Crystal & Symmetry & Case & Theory & Remark & Result & experiment \\
\hline
SnGaPt2 & P21/m, No. 11 & - & DFT (r2SCAN) & - & energy above the convex hull 9 meV atom⁻¹; cohesive energy Ec 5.01 eV per atom; electronic density of states at the Fermi level N(EF) 0.31 per eV per atom; unenhanced Sommerfeld coefficient γ 2.88 mJ/(mol K²); ρ_calc 13.18 g/cm3; SOC-corrected formation energy -0.615 eV per atom & - \\
MoTe3O9 & P31c & - & r2SCAN+rVV10, quasi-harmonic to first order, at constant pressure, with the electrons' part, if any & - & Cp(300 K) from r2SCAN 251 J/(mol K) & - \\
PtNi4V5 & P4/mmm, No. 123 & - & DFT (r2SCAN) & - & energy above the convex hull 94 meV atom⁻¹; cohesive energy Ec 5.00 eV per atom; electronic density of states at the Fermi level N(EF) 0.80 per eV per atom; unenhanced Sommerfeld coefficient γ 18.8 mJ/(mol K²); ρ_calc 9.26 g/cm3; SOC-corrected formation energy -0.238 eV per atom & - \\
Sc2Mn3Ir & C2/m & - & DFT (r2SCAN) & - & energy above the convex hull 0.0 meV atom⁻¹; cohesive energy Ec 4.62 eV per atom; electronic density of states at the Fermi level N(EF) 0.74 per eV per atom; unenhanced Sommerfeld coefficient γ 10.44 mJ/(mol K²); ρ_calc 7.59 g/cm3; SOC-corrected formation energy -0.475 eV per atom & - \\
glassy HfO2–Y2O3–MgO (84.7 mol% HfO2, 5.8 mol% Y2O3, 9.5 mol% MgO) & - & - & r2SCAN+rVV10 & a learned potential made the glass & vibrational entropy at room temperature 2.47 k_B per atom; phonon zero-point energy 66.7 meV atom⁻¹ & - \\
Ta3Sc2Ge4 & P21/c, No. 14 & - & DFT (r2SCAN) & - & energy above the convex hull 0.0 meV atom⁻¹; cohesive energy Ec 5.96 eV per atom; electronic density of states at the Fermi level N(EF) 0.39 per eV per atom; unenhanced Sommerfeld coefficient γ 8.19 mJ/(mol K²); ρ_calc 9.78 g/cm3; SOC-corrected formation energy -0.688 eV per atom & - \\
La2RhGe & Amm2 & - & DFT (r2SCAN) & - & energy above the convex hull 71 meV atom⁻¹; cohesive energy Ec 5.15 eV per atom; electronic density of states at the Fermi level N(EF) 0.91 per eV per atom; unenhanced Sommerfeld coefficient γ 8.56 mJ/(mol K²); ρ_calc 7.40 g/cm3 & - \\
MnFeSi4 & P4/mmm & - & DFT (r2SCAN) & - & energy above the convex hull 61 meV atom⁻¹; cohesive energy Ec 4.63 eV per atom; electronic density of states at the Fermi level N(EF) 0.34 per eV per atom; unenhanced Sommerfeld coefficient γ 4.86 mJ/(mol K²); ρ_calc 4.93 g/cm3 & - \\
NiFe2Mo & P4/mmm, No. 123 & under 2.5 GPa pressure & PBEsol+DMFT & - & Sommerfeld coefficient γ 25.076 mJ/(mol K²) & - \\
AlSc6Sb2 & P-62m, No. 189 & - & DFT (r2SCAN) & - & energy above the convex hull 28 meV atom⁻¹; cohesive energy Ec 4.35 eV per atom; electronic density of states at the Fermi level N(EF) 0.65 per eV per atom; unenhanced Sommerfeld coefficient γ 13.86 mJ/(mol K²); ρ_calc 4.28 g/cm3; SOC-corrected formation energy -0.696 eV per atom & - \\
Cr3Ge & Pm-3n, No. 223 & - & DFT (r2SCAN) & - & energy above the convex hull 37 meV atom⁻¹; cohesive energy Ec 3.56 eV per atom; electronic density of states at the Fermi level N(EF) 0.61 per eV per atom; unenhanced Sommerfeld coefficient γ 5.76 mJ/(mol K²); ρ_calc 7.43 g/cm3 & density = 7.28 g/cm³ (cubic) \\
RhFeAs2 & Pmn21, No. 31 & - & PBEsol+DMFT & - & Sommerfeld coefficient γ 4.368 mJ/(mol K²) & - \\
NiIr4 & C2/m, No. 12 & under 8 GPa pressure & PBEsol+DMFT & - & Sommerfeld coefficient γ 14.570 mJ/(mol K²) & - \\
InMn2AgTe4 & I-42m, No. 121 & - & r2SCAN+rVV10 & - & vibrational entropy at 50 K 76.0 J/(mol K); vibrational entropy at 100 K 163.2 J/(mol K); vibrational entropy at 200 K 283.2 J/(mol K); vibrational entropy at 298 K 359.2 J/(mol K); vibrational entropy at 600 K 496.0 J/(mol K); vibrational entropy at 1000 K 597.6 J/(mol K) & - \\
CoFeV2P2 & Pmc21, No. 26 & - & DFT (r2SCAN) & - & energy above the convex hull 2 meV atom⁻¹; cohesive energy Ec 5.02 eV per atom; electronic density of states at the Fermi level N(EF) 0.29 per eV per atom; unenhanced Sommerfeld coefficient γ 4.08 mJ/(mol K²); ρ_calc 6.83 g/cm3 & - \\
PNF2 & Cmc21, No. 36 & - & r2SCAN+rVV10 & - & constant-volume heat capacity (Cv, 50 K) 18.8 J/(mol K); constant-volume heat capacity (Cv, 100 K) 30.8 J/(mol K); constant-volume heat capacity (Cv, 200 K) 50.0 J/(mol K); constant-volume heat capacity (Cv, 298 K) 63.6 J/(mol K); constant-volume heat capacity (Cv, 600 K) 84.4 J/(mol K); constant-volume heat capacity (Cv, 1000 K) 93.2 J/(mol K) & - \\